Calculated properties

Formula & Space group & Case & Theory & Remark & Result \\
\hline
Sr2Pd5Cu2Bi & P4/mbm & - & DFT-r2SCAN & - & mean Bader charge (Sr) 1.36 e; mean Bader charge (Pd) -0.54 e; mean Bader charge (Cu) -0.03 e; mean Bader charge (Bi) 0.06 e \\
MgZnPtO4 & Imma & electrons in the conduction band & HSE06 + spin-orbit coupling & - & Seebeck coefficient at 300 K (doping 1e+18 per cm³) -404 μV/K; Seebeck coefficient at 300 K (doping 1e+19 per cm³) -213 μV/K; Seebeck coefficient at 300 K (doping 1e+20 per cm³) -78 μV/K; Seebeck coefficient at 300 K (doping 1e+21 per cm³) -56 μV/K \\
BaPdPtBi2 & P21/m & - & r2SCAN+rVV10 & - & width of hyperbolic range 0.00 eV; mean interband ε2 from 800 to 2500 nm 30 \\
K3Ba2PuO6 & C2/m & - & DFT-r2SCAN & - & energy above hull 0.0 meV/atom; cohesive energy 4.76 eV/atom; density 5.29 g/cm³; formation energy with spin-orbit coupling -2.545 eV/atom \\
TaFeP(210) surface & Pnma & - & RPBE & - & adsorption energy of N by RPBE -0.93 eV \\
Y5Mo2O12 & Pmn21 & - & r2SCAN+U & - & vibrational free energy (50 K) 64 meV/atom; vibrational free energy (100 K) 63 meV/atom; vibrational free energy (200 K) 54 meV/atom; vibrational free energy (298 K) 38 meV/atom; vibrational free energy (600 K) -48 meV/atom; vibrational free energy (1000 K) -217 meV/atom \\
Tl2MgO4 & Imma & - & DFT-r2SCAN & - & field gradient Vzz (Mg) -0.37 ×10²¹ V/m²; field gradient's asymmetry (Mg) 0.92; quadrupole coupling size (Mg) 1.77 MHz; highest NQR line (Mg) 0.475 MHz \\
BiFeSbO6 & P-3 & - & r2SCAN+U & - & mean spins with what they induce (Fe) 5 μB \\
CsBe2ScF8 & R-3 & - & DFT-r2SCAN & - & electrons per atom (filled shells, Cs 5p) 5.9; band centre from the valence band top (filled shells, Cs 5p) -3.73 eV; electrons per atom (filled shells, Sc 3d) 1.0; band centre from the valence band top (filled shells, Sc 3d) -3.10 eV; electrons per atom (filled shells, F 2p) 5.6; band centre from the valence band top (filled shells, F 2p) -1.97 eV \\
YGa2BO6 & C2/c & electrons in the conduction band & HSE06 + spin-orbit coupling & - & Seebeck coefficient at 300 K (doping 1e+18 per cm³) -395 μV/K; Seebeck coefficient at 300 K (doping 1e+19 per cm³) -206 μV/K; Seebeck coefficient at 300 K (doping 1e+20 per cm³) -65 μV/K \\
HgC4N2H4Cl2 & C2/m & - & r2SCAN+rVV10 and r2SCAN & - & electron Frohlich coupling 4.55; electron polaron binding 100 meV; electron polaron mass 5.3 m_e; hole Frohlich coupling 4.25; hole polaron binding 95 meV; mean longitudinal polar phonon 21 meV \\
Ca2GeSiN4 & I-4 & point defect P_Si, reservoirs: phases into which the host would decompose & r2SCAN with HSE06 band edges & - & formation energy with Fermi level at valence band top (charge +1) -1.63 eV; formation energy with Fermi level at valence band top (charge -1) 5.81 eV; formation energy with Fermi level at valence band top (charge -2) 10.40 eV; formation energy with Fermi level at valence band top (charge -3) 15.29 eV \\
Be5SiB2C(116) surface & I-4m2 & - & DFT-r2SCAN & - & work function 4.74 eV \\
Ca2MnPt3Ge4 & P-4m2 & - & DFT-r2SCAN & - & magnetisation 0.21 T; spin polarisation at Fermi level 3 % \\
Ni4Al & I4/m & - & DFT-r2SCAN & - & reflectance (450 nm) 62 %; reflectance (550 nm) 64 %; reflectance (633 nm) 66 %; reflectance (650 nm) 66 % \\
Na2Au2Se3S & Amm2 & - & r2SCAN+SOC & - & calculated smallest direct gap 0.958 eV \\
Zr5Ni & Cm & - & DFT-r2SCAN & - & states at the Fermi level 1.20 per eV per atom \\
Na2Ir(OH)6 & P-1 & - & r2SCAN+rVV10 & - & mean Bader charge (Na) 0.88 e; mean Bader charge (Ir) 1.81 e; mean Bader charge (O) -1.16 e; mean Bader charge (H) 0.57 e \\
Mg2AlSbO6 & R3 & - & DFT-r2SCAN & - & volume 10.0 Å³ per atom \\
tetragonal PdO & P42/mmc & - & r2SCAN + spin-orbit coupling & The undoped crystal's own electrons and holes change the coefficient by 10 μV/K or more up to 10²¹ per cm³ at 300 K, up to 10²¹ at 600 K and up to 10²¹ at 900 K, and the second set's often at heavier doping and lower temperature too. Those values hang on the overlap, and on giving electrons and holes the same relaxation time. r2SCAN can close a real gap & undoped carriers of each sign (300 K) 3.7e+20 per cm³; undoped carriers of each sign (600 K) 6.1e+20 per cm³; undoped carriers of each sign (900 K) 8.9e+20 per cm³ \\
Ruddlesden–Popper Ba3Zr2O7 & - & electrons in the conduction band & r2SCAN + spin-orbit coupling & - & Seebeck coefficient at 300 K (doping 1e+18 per cm³) -483 μV/K; Seebeck coefficient at 300 K (doping 1e+19 per cm³) -285 μV/K; Seebeck coefficient at 300 K (doping 1e+20 per cm³) -100 μV/K; Seebeck coefficient at 300 K (doping 1e+21 per cm³) -33 μV/K \\
PNO2F6 & Cmmm & at a pressure of 1.5 GPa & HSE06+D3 & doubtful: two programs disagree under rVV10 & lattice constant b 6.759 Å; change in volume -6.759 % \\
HfTiMoAl & F-43m & - & DFT-r2SCAN & - & absorption of a small sphere in water (400 to 700 nm) 11 μm²/μm³; absorption of a small sphere in water (700 to 1350 nm) 3.7 μm²/μm³ \\
Tl2SrFe3F12 & C2/m & - & r2SCAN+U & - & net spin moment (with spin-orbit coupling) 4.00 μB per formula unit \\